{"compound": "ThSrBa2Te7", "space_group": "Imm2, no. 44", "system": "temperature: 300", "method": "DFT-HSE06", "lattice thermal conductivity in its best direction at 300 K by the Boltzmann equation in HSE06 [W/(m K)]": 0.53, "mean lattice thermal conductivity with one isotope of each element at 300 K by the Boltzmann equation in HSE06 [W/(m K)]": 0.46, "share of the heat-carrying phonons' scattering that is by four-phonon collisions at 300 K by the Boltzmann equation in HSE06 [%]": 19.3, "free path beyond which half of the heat is carried at 300 K by the Boltzmann equation in HSE06 [nm]": 7.6, "lattice thermal conductivity along a at 300 K by the Boltzmann equation in HSE06 [W/(m K)]": 0.53, "lattice thermal conductivity along b at 300 K by the Boltzmann equation in HSE06 [W/(m K)]": 0.40}
{"compound": "InSmS3", "space_group": "Pnma, no. 62", "system": "temperature: 300", "method": "DFT-HSE06", "lattice thermal conductivity in its best direction at 300 K by the Boltzmann equation in HSE06 [W/(m K)]": 1.31, "mean lattice thermal conductivity with one isotope of each element at 300 K by the Boltzmann equation in HSE06 [W/(m K)]": 1.06, "share of the heat-carrying phonons' scattering that is by four-phonon collisions at 300 K by the Boltzmann equation in HSE06 [%]": 9.1, "free path beyond which half of the heat is carried at 300 K by the Boltzmann equation in HSE06 [nm]": 5.0, "lattice thermal conductivity along a at 300 K by the Boltzmann equation in HSE06 [W/(m K)]": 0.89, "lattice thermal conductivity along b at 300 K by the Boltzmann equation in HSE06 [W/(m K)]": 1.31}
{"compound": "VScO4", "space_group": "Cmcm, no. 63", "system": "temperature: 300, grain: 20", "method": "DFT-HSE06", "lattice thermal conductivity in its best direction at 300 K by the Boltzmann equation in HSE06 [W/(m K)]": 12.83, "mean lattice thermal conductivity with one isotope of each element at 300 K by the Boltzmann equation in HSE06 [W/(m K)]": 10.29, "share of the heat-carrying phonons' scattering that is by four-phonon collisions at 300 K by the Boltzmann equation in HSE06 [%]": 7.0, "free path beyond which half of the heat is carried at 300 K by the Boltzmann equation in HSE06 [nm]": 32.5, "lattice thermal conductivity along a at 300 K by the Boltzmann equation in HSE06 [W/(m K)]": 12.83, "lattice thermal conductivity along b at 300 K by the Boltzmann equation in HSE06 [W/(m K)]": 7.71}
{"compound": "AlLiK2As2", "space_group": "Ibam, no. 72", "system": "temperature: 300", "method": "DFT-HSE06", "lattice thermal conductivity in its best direction at 300 K by the Boltzmann equation in HSE06 [W/(m K)]": 4.32, "mean lattice thermal conductivity with one isotope of each element at 300 K by the Boltzmann equation in HSE06 [W/(m K)]": 2.99, "share of the heat-carrying phonons' scattering that is by four-phonon collisions at 300 K by the Boltzmann equation in HSE06 [%]": 13.0, "free path beyond which half of the heat is carried at 300 K by the Boltzmann equation in HSE06 [nm]": 19.0, "lattice thermal conductivity along a at 300 K by the Boltzmann equation in HSE06 [W/(m K)]": 3.18, "lattice thermal conductivity along b at 300 K by the Boltzmann equation in HSE06 [W/(m K)]": 1.36}
{"compound": "CsCuO", "space_group": "I4/mmm", "system": "temperature: 300", "method": "DFT-HSE06", "lattice thermal conductivity in its best direction at 300 K by the Boltzmann equation in HSE06 [W/(m K)]": 0.88, "mean lattice thermal conductivity with one isotope of each element at 300 K by the Boltzmann equation in HSE06 [W/(m K)]": 0.84, "share of the heat-carrying phonons' scattering that is by four-phonon collisions at 300 K by the Boltzmann equation in HSE06 [%]": 17.0, "free path beyond which half of the heat is carried at 300 K by the Boltzmann equation in HSE06 [nm]": 9.2, "lattice thermal conductivity along a at 300 K by the Boltzmann equation in HSE06 [W/(m K)]": 0.83, "lattice thermal conductivity along b at 300 K by the Boltzmann equation in HSE06 [W/(m K)]": 0.83}
{"compound": "V7InO18", "space_group": "P1, no. 1", "system": "temperature: 300", "method": "DFT-HSE06", "remark": "without scattering by spins", "lattice thermal conductivity in its best direction at 300 K by the Boltzmann equation in HSE06 [W/(m K)]": 1.08, "lattice thermal conductivity along a at 300 K by the Boltzmann equation in HSE06 [W/(m K)]": 0.84, "lattice thermal conductivity along b at 300 K by the Boltzmann equation in HSE06 [W/(m K)]": 0.90, "lattice thermal conductivity along c at 300 K by the Boltzmann equation in HSE06 [W/(m K)]": 0.91}
{"compound": "La4O4SeS2", "space_group": "Amm2, no. 38", "system": "temperature: 300", "method": "DFT-HSE06", "lattice thermal conductivity in its best direction at 300 K by the Boltzmann equation in HSE06 [W/(m K)]": 7.73, "mean lattice thermal conductivity with one isotope of each element at 300 K by the Boltzmann equation in HSE06 [W/(m K)]": 6.21, "share of the heat-carrying phonons' scattering that is by four-phonon collisions at 300 K by the Boltzmann equation in HSE06 [%]": 5.2, "free path beyond which half of the heat is carried at 300 K by the Boltzmann equation in HSE06 [nm]": 32.7, "lattice thermal conductivity along a at 300 K by the Boltzmann equation in HSE06 [W/(m K)]": 6.96, "lattice thermal conductivity along b at 300 K by the Boltzmann equation in HSE06 [W/(m K)]": 7.73}
{"compound": "ordered Mg0.5Zn0.5S", "space_group": "P-4m2, no. 115", "method": "DFT-HSE06", "lattice thermal conductivity in its best direction at 300 K by the Boltzmann equation in HSE06 [W/(m K)]": 18.71}